Formula & Symmetry & Functional & Result \\
\hline
CaSr5As4P2 & No. 38 & MACE-MPA-0 (machine-learned potential) & conventional cell volume 702.7 Å³; number of formula units Z 2 \\
Ge2Sc2S2Te3 & Cm & PBE & cell volume 477.1 Å³; number of atoms in the cell 18 \\